Computed values

LuNi5 (P6/mmm) was studied in DFT (PBE), where its conventional cell volume equals 80.24 Å³ and its number of atoms in the cell equals 6.
trigonal BaSr5N3H3 (#157) was studied in DFT (PBEsol), where its unit cell volume equals 232.7 Å³, its number of formula units Z equals 1 and its volume per atom equals 19.39 Å³.
Within hybrid DFT (HSE06), trigonal CaInAlF6 (#149) is found to have a cell volume V of 157.3 Å³ and a number of atoms in the cell of 9.
tetragonal Sr2AgAuBi2 (#115) was studied in DFT (PBEsol), where its unit-cell volume equals 176.1 Å³, its number of formula units Z equals 1 and its volume per atom equals 29.36 Å³.
Within DFT (r2SCAN), BaZn2 (P6/mmm) is found to have a cell volume V (3 atoms) of 84.66 Å³.
Within r2SCAN+rVV10, tetragonal Cs4HfSe4 (#121) is found to have a cell volume V (Z = 2) of 750.6 Å³ and a volume per atom of 41.70 Å³.
Within hybrid DFT (HSE06), orthorhombic Li6TeS2 (#71) is found to have a volume of the conventional unit cell (Z = 2) of 315.9 Å³.
HgSn3SbAs (P21/m) was studied in r2SCAN+rVV10, where its cell volume V (Z = 2) equals 316.8 Å³.
tetragonal strontium tin oxide (#127) was studied in PET-MAD-S 1.6 (machine-learned potential), where its cell volume V (10 atoms) equals 132.8 Å³.
ScCrF5 (P21/c) was studied in r2SCAN+U, where its unit cell volume (Z = 4) equals 415.5 Å³ and its volume per atom equals 14.84 Å³.
tetragonal PbHgSSe (#123) was studied in MACE-MPA-0 (machine-learned potential), where its conventional cell volume (4 atoms) equals 104.5 Å³.
Sc4Pt3In (R-3m) was studied in OFR2, where its unit cell volume (hexagonal axes, Z = 3) equals 443.7 Å³.
hexagonal TiWGe (#189) was studied in DFT (PBEsol), where its cell volume V (Z = 3) equals 138.8 Å³ and its volume per atom equals 15.42 Å³.
cubic trigermanium tetranitride (#220) was studied in MACE-MPA-0 (machine-learned potential), where its cell volume V (28 atoms) equals 329.9 Å³.
Within r2SCAN+rVV10, rhombohedral CaSnS2 (#166) is found to have a cell volume (hexagonal axes, 12 atoms) of 287.3 Å³.
monoclinic Li3TlCl6 (#5) was studied in r2SCAN+rVV10, where its volume of the conventional unit cell (20 atoms) equals 423.4 Å³.
trigonal CsZr2As3 (#164) was studied in DFT (r2SCAN), where its conventional cell volume (6 atoms) equals 156.7 Å³.
Within r2SCAN+rVV10, orthorhombic BaNp2S4 (#63) is found to have a unit-cell volume of 759.9 Å³ and a number of formula units Z of 4.
GdOH (P4/nmm) was studied in DFT (PBEsol), where its unit-cell volume equals 66.05 Å³, its number of formula units Z equals 2 and its volume per atom equals 11.01 Å³.
ω-columbium (#191) was studied in EAM (force field), where its conventional cell volume equals 55.62 Å³ and its number of atoms in the cell equals 3.
Within DFT (PBEsol), monoclinic TaPt5 (#12) is found to have a unit cell volume (12 atoms) of 183.3 Å³ and a volume per atom of 15.27 Å³.
orthorhombic calcium dibromide was studied in DFT (PBEsol), where its unit cell volume equals 191.6 Å³, its number of formula units Z equals 2 and its volume per atom equals 31.93 Å³.
Within r2SCAN+rVV10, monoclinic silicon(II) sulfide (#12) is found to have a unit cell volume of 190.4 Å³ and a number of atoms in the cell of 8.
zinc metasilicate ilmenite was studied in DFT (PBEsol), where its cell volume (hexagonal axes) equals 271.0 Å³ and its number of formula units Z equals 6.
Within DFT (r2SCAN), Ba2RhO4 (I4/mmm) is found to have a unit-cell volume of 213.6 Å³ and a number of atoms in the cell of 14.
monoclinic FeHf2ZrN5 (#8) was studied in DFT (r2SCAN), where its unit cell volume equals 1705 Å³, its number of atoms in the cell equals 144 and its volume per atom equals 11.84 Å³.
tetragonal NaGaS2 (#122) was studied in DFT (PBEsol), where its volume of the conventional unit cell equals 360.3 Å³ and its number of atoms in the cell equals 16.
tetragonal TaAl2 (#129) was studied in DFT (r2SCAN), where its unit cell volume equals 105.0 Å³, its number of formula units Z equals 2 and its volume per atom equals 17.49 Å³.
Within DFT (r2SCAN), Ti8CN2 (C2/m) is found to have a cell volume of 300.1 Å³ and a number of formula units Z of 2.
monoclinic RbBa3Ir6O19 (#4) was studied in DFT (r2SCAN), where its cell volume V (Z = 2) equals 844.5 Å³.
Within rVV10, La2Y2TeSe3At4 (Cm) is found to have a volume of the unit cell (24 atoms) of 921.6 Å³.
Within DFT (PBE), orthorhombic AgCuHgI4 (#16) is found to have a unit cell volume (7 atoms) of 263.4 Å³ and a volume per atom of 37.63 Å³.